formula & space group & case & functional & remark & result \\
\hline
B2 YIr & - & (110) surface plane & r2SCAN meta-GGA & on (110), C next to Y, H to Ir and Y & r2SCAN E$_{act}$ for surface dissociation of CH$_4$ (gas-phase initial state) 0.544 eV; dissociation barrier of adsorbed CH$_4$ (r2SCAN) 0.71 eV; r²SCAN transition state energy for dissociative chemisorption of CH$_4$ 0.54 eV \\
CuGa$_2$AsS$_2$ & I$\bar{4}$m2 & (116) surface plane & r2SCAN meta-GGA & on (116), C next to Ga, H to S & r2SCAN E$_{act}$ for surface dissociation of CH$_4$ (gas-phase initial state) 1.518 eV; dissociation barrier of adsorbed CH$_4$ (r2SCAN) 1.63 eV; r²SCAN transition state energy for dissociative chemisorption of CH$_4$ 1.52 eV; r2SCAN dissociative adsorption energy of CH$_4$ (adjacent fragments) 0.26 eV \\